When MnCo$_3$ (No. 221) is calculated with PW91 (remark: doubtful), the conventional cell volume (4 atoms) is 41.47 Å³.